{"compound": "Mg2WRh3", "space_group": "P4/mmm", "method": "r2SCAN+D3(BJ)", "unit cell volume (6 atoms) [Å³]": 86.27, "volume per atom [Å³]": 14.38}
{"compound": "ordered ZrTe0.5Se0.5", "space_group": "Imma", "method": "DFT (r2SCAN)", "unit cell volume [Å³]": 401.0, "number of atoms in the cell": 16}
{"compound": "Mo2O3F", "space_group": "P21", "method": "DFT (r2SCAN)", "unit cell volume [Å³]": 139.2, "number of atoms in the cell": 12}
{"compound": "Rh2CuIn3", "space_group": "Cmmm", "method": "r2SCAN-L", "unit cell volume (Z = 2) [Å³]": 203.3, "volume per atom [Å³]": 16.95}
{"compound": "MnFeSb", "space_group": "P-62m", "method": "DFT (r2SCAN)", "unit cell volume (Z = 3) [Å³]": 147.3, "volume per atom [Å³]": 16.36}
{"compound": "CuPt-ordered Ga2AsSb", "space_group": "R3m", "method": "DFT (PBE)", "unit cell volume (hexagonal axes) [Å³]": 320.9, "number of formula units Z": 3, "volume per atom [Å³]": 26.74}
{"compound": "Hg3Bi2S2Cl8", "space_group": "C2/m", "method": "r2SCAN+D3(BJ)", "unit cell volume (30 atoms) [Å³]": 799.4}
{"compound": "Zn4HfSnO8", "space_group": "P2/m", "method": "DFT (PBE)", "unit cell volume (Z = 1) [Å³]": 169.2}